First-principles data

At the r2SCAN+rVV10 with HSE06 band edges level, Bi vacancy in rhombohedral Bi2Se3 (space group R-3m) (in the growth that favours it most) shows a formation energy with Fermi level in mid gap of 1.10 eV.
According to r2SCAN with HSE06 band edges, Fe at the Ge position in CaGeSiO5 (space group No. 15) (in the growth environment that most promotes this defect) (remark: further charges may be stable) has a formation energy with Fermi level in mid gap of 0.45 eV.
According to r2SCAN+rVV10 with HSE06 band edges, interstitial H in Rb2SrThS4 (space group No. 10) (in the growth environment that most promotes this defect) has a formation energy with Fermi level in mid gap of 1.18 eV.
According to r2SCAN with HSE06 band edges, Eu at the Pb position in PZT 20/80 (space group No. 35) (Wyck. 4e, frac. coords 0 0.2 -0.01, defect's lowest-energy growth limit) has a formation energy with Fermi level in mid gap of 0.14 eV.
At the r2SCAN+rVV10 with HSE06 band edges level, an I antisite on the As site in Ca8AsP3I4 (space group No. 166) (in the growth environment that most promotes this defect) (remark: further charges may be stable) shows a formation energy with Fermi level in mid gap of -0.51 eV.
At the r2SCAN with HSE06 band edges level, N on O's site in MgZn7O8 (space group P3m1) (site 1b at 1/3 2/3 0.88, in the growth that favours it most) (remark: further charges may be stable) shows a formation energy with Fermi level in mid gap of 2.41 eV.
At the r2SCAN+rVV10 with HSE06 band edges level, Cl on S's site in HfP2S6 (space group Fdd2) (site 16b at 0.01 0.27 0.33, in the growth that favours it most) shows a formation energy with Fermi level in mid gap of 0.98 eV.
At the r2SCAN+rVV10 with HSE06 band edges level, Sr vacancy in Sr4Se3S (space group R-3m) (site 6c at 0 0 0.13, in the growth that favours it most) shows a formation energy with Fermi level in mid gap of 1.09 eV.
According to r2SCAN with HSE06 band edges, Cu vacancy in Cu2In2Se3S (space group C2) (in the growth that favours it most) has a formation energy with Fermi level in mid gap of 0.17 eV.
At the r2SCAN with HSE06 band edges level, interstitial V in scheelite-type LuVO4 (space group I41/a) (in the growth that favours it most) shows a formation energy with Fermi level in mid gap of 0.22 eV.
At the r2SCAN with HSE06 band edges level, Li on Cd's site in HgCdO2 (space group R-3m) (in equilibrium with the phases into which the crystal would decompose) shows a formation energy with Fermi level in mid gap of 1.64 eV.
At the r2SCAN+rVV10 with HSE06 band edges level, a Mg vacancy defect in SrMg2Bi2 (space group No. 164) (in the growth environment that most promotes this defect) shows a formation energy with Fermi level in mid gap of 0.97 eV.
At the r2SCAN+rVV10 with HSE06 band edges level, interstitial Cd in HgCd3Se4 (space group No. 31) (in the growth environment that most promotes this defect) (remark: further charges may be stable) shows a formation energy with Fermi level in mid gap of 1.07 eV.
According to r2SCAN with HSE06 band edges, N at the O position in YAB (YAB) (space group No. 155) (Wyck. 9e, frac. coords 0.41 0 0.5, defect's lowest-energy growth limit) (remark: further charges may be stable) has a formation energy with Fermi level in mid gap of 2.04 eV.
At the r2SCAN+rVV10 with HSE06 band edges level, Mg at the Cu position in YCuTe2 (space group No. 156) (in the growth environment that most promotes this defect) shows a formation energy with Fermi level in mid gap of 1.16 eV.
At the r2SCAN+rVV10 with HSE06 band edges level, N at the Se position in KAgHfTe2Se (space group No. 11) (in the growth environment that most promotes this defect) shows a formation energy with Fermi level in mid gap of 0.58 eV.
At the r2SCAN with HSE06 band edges level, interstitial H in cooperite (platinum(II) sulfide) (in the growth environment that most promotes this defect) shows a formation energy with Fermi level in mid gap of 0.57 eV.
At the r2SCAN+rVV10 with HSE06 band edges level, O at the P position in In3AsP2 (space group No. 9) (4a (0.38, 0.42, 0.13), allowed μi giving the lowest defect ΔHf) shows a formation energy with Fermi level in mid gap of 1.42 eV.
At the r2SCAN+rVV10 with HSE06 band edges level, interstitial H in MgZn2Te3 (space group Cc) (in the growth that favours it most) shows a formation energy with Fermi level in mid gap of 1.81 eV.
At the r2SCAN with HSE06 band edges level, a La vacancy defect in La2YRhO6 (space group No. 14) (in the growth environment that most promotes this defect) (remark: further charges may be stable) shows a formation energy with Fermi level in mid gap of -0.34 eV.
At the r2SCAN with HSE06 band edges level, an O vacancy defect in alpha-boron suboxide (in the growth environment that most promotes this defect) shows a formation energy with Fermi level in mid gap of 0.74 eV.
According to r2SCAN with HSE06 band edges, interstitial H in ceria (CeO2) (in the growth environment that most promotes this defect) has a formation energy with Fermi level in mid gap of 0.55 eV.
According to r2SCAN with HSE06 band edges, Cd on Pt's site in CdPtGeO5 (space group C2/c) (in equilibrium with the phases into which the crystal would decompose) (remark: further charges may be stable) has a formation energy with Fermi level in mid gap of 0.94 eV.
At the r2SCAN+rVV10 with HSE06 band edges level, F at the Se position in Ag2In2SeS3 (space group No. 5) (in the growth environment that most promotes this defect) shows a formation energy with Fermi level in mid gap of 1.08 eV.
At the r2SCAN+rVV10 with HSE06 band edges level, a Se antisite on the W site in tungsten sulfoselenide (space group No. 187) (1d position, fractional coordinates 1/3, 2/3, 0.5, growth conditions that best promote this defect) shows a formation energy with Fermi level in mid gap of 3.60 eV.
At the r2SCAN with HSE06 band edges level, an O vacancy defect in Rb2TbYO4 (space group No. 164) (2d position, fractional coordinates 1/3, 2/3, 0.59, growth conditions that best promote this defect) (remark: further charges may be stable) shows a formation energy with Fermi level in mid gap of 1.24 eV.
At the r2SCAN with HSE06 band edges level, an Ag antisite on the Ca site in Ca2AgBiS4 (space group No. 42) (in the growth environment that most promotes this defect) (remark: further charges may be stable) shows a formation energy with Fermi level in mid gap of 0.02 eV.
According to r2SCAN with HSE06 band edges, interstitial H in magnesium orthogermanate (space group No. 227) (in the growth environment that most promotes this defect) has a formation energy with Fermi level in mid gap of 1.09 eV.